A slab model of the (112̄0) surface of AlZnPS (about 13 Å thick (on the ordered crystal's own axes), with As for the outermost P) was studied in TASK, where its calculated band gap equals 2.7 eV.

Within DFT-HSE06, triclinic C₉H₆S₂ [#2] is found to have a calculated band gap of 2.5 eV.

trigonal ZrRb₂F₆ [#164] was studied in DFT-HSE06, where its calculated band gap equals 9.1 eV.

Within HSE12, Ba2HfTiRh2P4 [C222] is found to have a calculated band gap of 0.0 eV.